| Crystal | Symmetry | Theory | Theoretical G0W0+SOC direct band gap [eV] | Theoretical energy difference between the lowest direct and fundamental quasiparticle gaps (G₀W₀ including spin–orbit coupling) [eV] |
|---|---|---|---|---|
| O₉Pb₃Ti₂Zr | Pmm2, orthorhombic | G0W0@r2SCAN (with r2SCAN's spin-orbit coupling added) | 3.99 | 0.29 |